{"compound": "Cr2FeGaN", "space_group": "P4/mmm", "method": "PBEsol+SOC", "remark": "other calculations of this phase find no net moment", "total magnetic moment per formula unit [μB]": 1.42}
{"compound": "La3Lu5Pd4", "space_group": "Pm", "method": "r2SCAN meta-GGA", "total magnetic moment per formula unit [μB]": 0.00}
{"compound": "BiCrO3", "space_group": "R3c", "method": "DSH", "total magnetic moment per formula unit [μB]": 0.00}
{"compound": "MgGa2GeN4", "space_group": "P-42m", "method": "r2SCAN meta-GGA", "total magnetic moment per formula unit [μB]": 0.00}
{"compound": "BaLaFeO4", "space_group": "I4mm", "method": "HSE06 hybrid DFT", "remark": "other calculations of this phase find no net moment", "total magnetic moment per formula unit [μB]": 5.00}
{"compound": "RbNa(BF4)F", "space_group": "P3m1", "method": "GGA-PBEsol", "total magnetic moment per formula unit [μB]": 0.00}
{"compound": "α-AgAlO2", "method": "r²SCAN+rVV10", "total magnetic moment per formula unit [μB]": 0.00}
{"compound": "HfMoZrTiO8", "space_group": "P2", "method": "HSE06 hybrid DFT", "remark": "another spin order may be lower", "total magnetic moment per formula unit [μB]": 2.00}
{"compound": "Sc6Te2Se", "space_group": "C2/m", "method": "r2SCAN meta-GGA", "total magnetic moment per formula unit [μB]": 0.00}
{"compound": "ZnGa2As2", "space_group": "R-3m", "method": "r²SCAN+rVV10", "total magnetic moment per formula unit [μB]": 0.00}
{"compound": "CaLu2MgO5", "space_group": "Cmcm", "method": "GGA-PBE", "total magnetic moment per formula unit [μB]": 0.00}
{"compound": "MoP2O7", "space_group": "C2", "method": "r²SCAN+U", "total magnetic moment per formula unit [μB]": 0.00}
{"compound": "TiFe2CoNi", "space_group": "P4mm", "method": "GGA-PBEsol", "remark": "another spin order may be lower", "total magnetic moment per formula unit [μB]": 7.42}
{"compound": "LiCa2Ta3O10", "space_group": "I-4m2", "method": "HSE06 hybrid DFT", "total magnetic moment per formula unit [μB]": 0.00}
{"compound": "K3BaMgSi", "space_group": "P4/nmm", "method": "GGA-PBEsol", "total magnetic moment per formula unit [μB]": 0.00}
{"compound": "TiMnS4", "space_group": "P2/m", "method": "HSE12s", "remark": "other calculations of this phase find no net moment", "total magnetic moment per formula unit [μB]": 3.0}
{"compound": "Y4CuZn3", "space_group": "Im-3m", "method": "r2SCAN meta-GGA", "total magnetic moment per formula unit [μB]": 0.00}
{"compound": "KP3S2", "space_group": "P21/m", "method": "r2SCAN meta-GGA", "total magnetic moment per formula unit [μB]": 0.00}
{"compound": "Sn2MnTe2F2", "space_group": "P-4m2", "method": "r2SCAN meta-GGA", "total magnetic moment per formula unit [μB]": 0.00}
{"compound": "MoVS4", "space_group": "P-6m2", "method": "GGA-PBEsol", "total magnetic moment per formula unit [μB]": 0.46}
{"compound": "Sr2CoTeO6", "space_group": "P21/c", "method": "r²SCAN+U", "total magnetic moment per formula unit [μB]": 0.00}
{"compound": "LiEuMo2O8", "space_group": "P2/c", "method": "r2SCAN meta-GGA", "total magnetic moment per formula unit [μB]": 6.0}
{"compound": "Ga2MoO6", "space_group": "P63/mcm", "method": "r2SCAN meta-GGA", "total magnetic moment per formula unit [μB]": 0.00}
{"compound": "Cu2ZnNiO5", "space_group": "R-3m", "method": "r²SCAN+U", "remark": "the magnetic order is undecided", "total magnetic moment per formula unit [μB]": 2.00}
{"compound": "WReS2Se2", "space_group": "P3m1", "method": "PBE+D3(BJ)", "total magnetic moment per formula unit [μB]": 0.21}
{"compound": "Hf2Zr3Cu3", "space_group": "P63/mcm", "method": "r2SCAN meta-GGA", "total magnetic moment per formula unit [μB]": 1.56}
{"compound": "RbNa2As", "space_group": "Pmmn", "method": "HSEsol", "total magnetic moment per formula unit [μB]": 0.00}
{"compound": "MgPdTe2", "space_group": "P4/mmm", "method": "r²SCAN+rVV10", "total magnetic moment per formula unit [μB]": 0.00}
{"compound": "Mn4CoGa", "space_group": "C2/m", "method": "r2SCAN meta-GGA", "remark": "another spin order may be lower", "total magnetic moment per formula unit [μB]": 12.64}
{"compound": "Cu12Mo3O16(SO4)5", "space_group": "Pm", "method": "r2SCAN meta-GGA", "total magnetic moment per formula unit [μB]": 2.00}
{"compound": "Tm26S33", "space_group": "Cm", "method": "r2SCAN meta-GGA", "remark": "4f moments left out", "total magnetic moment per formula unit [μB]": 0.00}
{"compound": "Ga2GeSb", "space_group": "I4/mmm", "method": "r²SCAN+rVV10", "total magnetic moment per formula unit [μB]": 0.00}